First-principles data

Sr2Cu4Sn3Ge [P-4m2]; r2SCAN; unscreened plasma frequency 5.38 eV; Fermi-surface rms average of vF 7.89 ×10⁵ m/s; interconnect figure of merit ρλ 13.8 ×10⁻¹⁶ Ω m²; minimum plasma frequency 4.24 eV; maximum plasma frequency 5.87 eV; product of bulk resistivity and mean free path (ρ0λ) along the optimal axis 11.5 ×10⁻¹⁶ Ω m²